Calculated properties

formula, symmetry, theory, remark, "conventional cell volume (hexagonal axes, 30 atoms) [Å³]", volume per atom [Å³]
Bi₂FeAlO₆, "R3, no. 146", MACE-MPA-0 (machine-learned potential), not the ground state, 370.7, 12.36